DFT results

Ru2Zn2P in P4/mbm, 99Ru Mössbauer spectrum / DFT (r2SCAN) / Ru Mössbauer isomer shift with respect to ruthenium metal: -0.47 mm/s / nuclear quadrupole coupling constant of ruthenium: -0.29 mm/s / EFG tensor eigenvalue Vzz for Ru: -3.75 ×10²¹ V/m² / EFG asymmetry parameter η at the Ru site: 0.30